Simulation summary

r²SCAN+rVV10 run on sodium tetrachloroiodate [No. 15] finished: electron effective mass = 2.70 electron masses
r²SCAN+rVV10 with HSE06 band edges run on P-6m2 WN(10-10)/P4/nmm LaOF(001) interface (remark: this method failed a lab check: a barrier's change between two metals on one substrate) finished: electron barrier = 3.46 eV, hole barrier = 2.93 eV
DFT-r2SCAN run on IrCo5 [No. 65] finished: mean Bader charge (Co) = 0.17 e, mean Bader charge (Ir) = -0.84 e
r²SCAN+rVV10 run on I4/mmm In(101)/P63/mcm Ta5N6(0001) finished: work of separation = 1.98 J/m², shortest distance across = 2.88 Å, contact potential = -0.0407 eV
DFT-r2SCAN run on Pt5Th3 [No. 189] finished: density = 15.75 g/cm³, energy above competing phases = 4 meV/atom, cohesive energy = 7.10 eV/atom, states at Fermi level = 0.46 per eV per atom
DFT-HSE06 run on AlWO4 [No. 12], -0.5% equibiaxial strain in (010) finished: lowest optical phonon at the zone centre (negative if imaginary) = 158.2 cm⁻¹
DFT-r2SCAN run on Rh6FeCr5 [No. 71] finished: states at the Fermi level = 0.98 per eV per atom
DFT-PBEsol run on SnAg2MgS4 [No. 111] (remark: without LO-TO splitting) finished: highest zone-center phonon = 337 cm⁻¹
DFT-HSE06 run on zincblende zinc sulfide, vacancy–Na defect pair (V_S–Na_Zn) finished: binding energy (positive if they attract) (Fermi level at the valence band's top) = 1.41 eV, binding energy (positive if they attract) (Fermi level at mid-gap) = 1.28 eV, binding energy (positive if they attract) (Fermi level at the conduction band's bottom) = 0.33 eV, binding energy (positive if they attract) (between neutral defects) = 2.43 eV
r²SCAN+U run on VNbCa2O6 [No. 14] finished: formation energy = -3.17 eV per atom
DFT-PBEsol run on Al2RhRu2Ta [No. 99] finished: density of states within about 0.2 eV of the Fermi level = 0.484 states/eV per atom
r²SCAN + spin-orbit coupling run on SnZr3O8 [No. 215], electrons finished: highest power factor over relaxation time (300 K) = 17 ×10¹⁰ W/(m K² s), highest power factor over relaxation time (600 K) = 38 ×10¹⁰ W/(m K² s), highest power factor over relaxation time (900 K) = 40 ×10¹⁰ W/(m K² s)